Crystal, Space group, System, Theory, Remark, Result
monoclinic HgCd2Te3, #9, -, r2SCAN+rVV10, -, incompressibility 43 GPa
tetragonal Ru3RhAl4(100) surface, #139, 10.5 Å thick film, r²SCAN, doubtful, electronic DOS in a window of about ±0.2 eV centered on the Fermi energy 0.654 states/eV per atom
monoclinic Ti2Nb4Ge3C3, #15, -, r²SCAN, -, Bader volume averaged over Ti sites 9.2 Å^3; Bader volume averaged over Nb sites 13.1 Å^3; Bader volume averaged over Ge sites 20.3 Å^3; Bader volume averaged over C sites 12.0 Å^3
tetragonal Sc2Ni3IrGe4, #115, -, r²SCAN, "metallic, and in good metals electrons carry most of the heat", ratio of bulk modulus to shear modulus 2.93; longitudinal sound velocity 5.21 km/s; transverse sound velocity 2.52 km/s; average sound velocity 2.83 km/s; TD 341 K; lower limit of lattice thermal conductivity 0.93 W m⁻¹ K⁻¹
tetragonal Sr3Cu2Sc2O5S2, #139, -, r²SCAN, -, ΔEf -2.65 eV per atom
monoclinic Pb4SSe3(010) surface, #12, 8.6 Å thick film, HSE06, -, calculated band gap Eg 1.78 eV
monoclinic CsKVCl6, #8, -, HSE06, -, calculated band gap Eg 2.20 eV
TaPd9Sn2, P4/mmm, -, r²SCAN, -, ρ × λ (worst axis) 71.5 ×10⁻¹⁶ Ω m²
triclinic Ba2Ti11O24, #1, -, r²SCAN, -, shear modulus 51.8 GPa; modulus of elasticity 137 GPa; Poisson's coefficient ν 0.32; mass per unit volume 4.37 g/cc; modulus of hydrostatic compression 120 GPa; Ranganathan–Ostoja-Starzewski anisotropy index 1.9
monoclinic FeSnWO6, #15, -, r2SCAN+U and HSE06, -, position of the strongest infrared absorption band 572 cm-1; integrated IR intensity (strongest peak) 1899 km/mol; IR intensity summed over all modes 10684 km/mol; frequency of the highest polar LO mode 833 cm-1
monoclinic RuNbO4, #12, -, r²SCAN, -, calculated band gap Eg 0.00 eV
hexagonal Gd2Co2Br, #187, -, r²SCAN, -, zz component of the Gd electric-field-gradient tensor in its principal axis system 1.71 ×10²¹ V/m²; EFG asymmetry parameter η at the Gd site 0.00; modulus of the gadolinium nuclear quadrupole coupling e²Qq/h 52.6 MHz; max. NQR freq. (Gd) 26.3 MHz; zz component of the Br electric-field-gradient tensor in its principal axis system 5.45 ×10²¹ V/m²; EFG asymmetry parameter η at the Br site 0.00
rhombohedral InNb3(PO4)6, #146, -, r²SCAN, -, average In Bader charge 2.20 e; average Nb Bader charge 3.03 e; average P Bader charge 3.92 e; average O Bader charge -1.45 e
Sr3Cr(BO3)3, R-3, at 300 K, r2SCAN+U, -, frequency ω at which the normalized cumulative κL of 100 nm grains reaches 50% 65 cm-1; frequency ω at which the normalized cumulative κL of 100 nm grains reaches 90% 194 cm-1
epsilon-Bi2O3, -, "N_O, at (0.13, 0.06, 0.83) on a 8e lattice site", r2SCAN with HSE06 band edges, -, "zero-phonon line for electron capture in charge state 0 2.03 eV; relaxation energy E_rel (electron capture, initial charge 0) 0.82 eV; ⟨ħω⟩ (e⁻ capture, initial q = 0) 38 meV; lower bound on the Huang–Rhys factor S for electron capture in charge state 0 21.3; classical activation energy for non-radiative electron capture by a centre of charge 0 0.44 eV; peak photon energy emitted if electron capture by the 0 charge state is radiative 1.21 eV"
tetragonal CrTiN2, #141, -, r²SCAN, -, mass per unit volume 5.76 g/cc; formation energy with respect to competing phases 32 meV per atom; cohesive energy 5.81 eV per atom; total DOS at the Fermi energy 0.25 per eV per atom